DFT results

* CaPdAl [Imma]: r2SCAN meta-GGA colour CIELAB (L*) 84, colour CIELAB (a*) -2, colour CIELAB (b*) 11, colour CIELAB (C*) 11